First-principles data

KSbS₂ (space group P3̄m1, #164) | BEEF-vdW | cell volume (Z = 1) 109.1 Å³
CsSnCl3 (space group I4/mcm) | PBEsol0 | cell volume (Z = 4) 662.3 Å³
Al₂In₂AsSb₃ (space group Fmm2, #42) | PET-OMat-S (machine-learned potential) | cell volume 1003 Å³ | number of atoms in the cell 32
CuAg (space group Pm3̄m, #221) | PBEsol+SOC | cell volume 28.06 Å³ | number of atoms in the cell 2
greenockite (CdS) | HSEsol | cell volume (Z = 2) 98.48 Å³
Pd₂NaH (space group Fd3̄m, #227) | DFT (PBEsol) | cell volume (Z = 8) 497.0 Å³ | volume per atom 15.53 Å³
Al₂InGa₄N₇ (space group R3m, #160) | r2SCAN meta-GGA | cell volume (hexagonal axes) 399.3 Å³ | number of atoms in the cell 42
HfMo3N4 (space group C2/m) | vdW-DF-cx | cell volume 166.0 Å³ | number of atoms in the cell 16
SnPd₉Ti₂ (space group P4/mmm, #123) | r2SCAN meta-GGA | cell volume (12 atoms) 182.0 Å³
Pt₃Ta₂ (space group Fmmm, #69) | vdW-DF2 | cell volume 355.7 Å³ | number of formula units Z 4
InAlS2 (space group Ima2) | HSE06 hybrid DFT | cell volume 386.1 Å³ | number of atoms in the cell 16
BaZnGa2Al (space group I-4m2) | optPBE-vdW | cell volume 229.3 Å³ | number of formula units Z 2 | volume per atom 22.93 Å³
GaAl3P3Sb (space group Cm) | r2SCAN meta-GGA | cell volume 359.8 Å³ | number of atoms in the cell 16
HfZrSe₄ (space group P4/mmm, #123) | PET-OMat-S (machine-learned potential) | cell volume 142.7 Å³ | number of formula units Z 1
L12 Al₃Zr (space group Pm3̄m, #221) | DFT-LDA | cell volume (4 atoms) 66.15 Å³ | volume per atom 16.54 Å³
Ge₂TeS₃ (space group C2, #5) | r²SCAN-L | cell volume 325.9 Å³ | number of formula units Z 2 | volume per atom 27.16 Å³